First-principles data

According to r2SCAN, LiRh3 (Imm2) has a resistivity times mean free path along worst axis of 10.1 ×10⁻¹⁶ Ω m².
At the r2SCAN level, Sr2Rh2Si (C2/c) shows a resistivity times mean free path along worst axis of 60.0 ×10⁻¹⁶ Ω m².
According to r2SCAN, HfZrTiNi2Pd2As4 (Pm) has a resistivity times mean free path along worst axis of 130 ×10⁻¹⁶ Ω m².
At the r2SCAN level, Ba8Ag2Au (C2/m) shows a resistivity times mean free path along worst axis of 89.2 ×10⁻¹⁶ Ω m² and a spin polarisation of current of -18 %.
At the r2SCAN level, HfZrTiNiPd3As4 (Pm) shows a resistivity times mean free path along worst axis of 343 ×10⁻¹⁶ Ω m².
According to r2SCAN, TiTaWRh (P4mm) has a resistivity times mean free path along worst axis of 37.3 ×10⁻¹⁶ Ω m².
At the r2SCAN level, Hf2NbCu (P4/mmm) shows a resistivity times mean free path along worst axis of 12.0 ×10⁻¹⁶ Ω m².
At the r2SCAN level, Zr2Zn2In (P4/mbm) shows a resistivity times mean free path along worst axis of 33.3 ×10⁻¹⁶ Ω m².
According to r2SCAN+rVV10, Sr6Pd2Cu (C2/m) has a resistivity times mean free path along worst axis of 35.8 ×10⁻¹⁶ Ω m².